* Dy2Eu3Si3 [C2/m]: r²SCAN unit cell volume 1688 Å³, number of formula units Z 8, volume per atom 26.37 Å³
* BaAl2SnO6 [P4/mmm]: rigid-ion Morse (force field) unit-cell volume (Z = 1) 107.5 Å³
* Si4Sn3Ge [Pm-3m]: PBEsol unit cell volume 165.9 Å³, number of formula units Z 1
* LuGa2N3 [Imm2]: SevenNet-0+D3(BJ) (machine-learned potential) unit-cell volume (Z = 2) 156.7 Å³
* AgIr2Mg3 [P4/mmm]: SevenNet-l3i5 (machine-learned potential) unit cell volume (Z = 1) 95.08 Å³, volume per atom 15.85 Å³
* CIn2Ti [P4/mmm]: r²SCAN unit cell volume (4 atoms) 89.40 Å³
* AuMgPt4 [Pm]: PET-OMAD-S (machine-learned potential) unit cell volume 92.49 Å³, number of atoms in the cell 6, volume per atom 15.42 Å³
* Mg30CoTiO32 [P4/mmm]: r2SCAN+U volume of the conventional unit cell (64 atoms) 599.0 Å³, volume per atom 9.360 Å³
* DyHgPb [F-43m]: MACE-MPA-0 (machine-learned potential) cell volume V (12 atoms) 354.9 Å³
* Nb2NiPtSi2 [P2_1/m]: PBE volume of the conventional unit cell 174.8 Å³, number of atoms in the cell 12
* CrF8Li6 [I4/mmm]: r2SCAN+U unit-cell volume (Z = 2) 280.2 Å³, volume per atom 9.340 Å³
* Cd4Se3Te [Pmm2]: r2SCAN+rVV10 cell volume V 238.7 Å³, number of atoms in the cell 8, volume per atom 29.84 Å³
* CoMo4Ti5 [P4/mmm]: r²SCAN volume of the conventional unit cell 152.3 Å³, number of atoms in the cell 10
* C4Si2TaW [P3m1]: MS-PBEl unit cell volume 95.26 Å³, number of atoms in the cell 8
* C5Ni3Y4 [C2/m]: r²SCAN volume of the unit cell (24 atoms) 350.4 Å³
* Nb4Cu3 [I4/mmm]: PET-OMAD-S (machine-learned potential) volume of the conventional unit cell (Z = 2) 209.7 Å³, volume per atom 14.98 Å³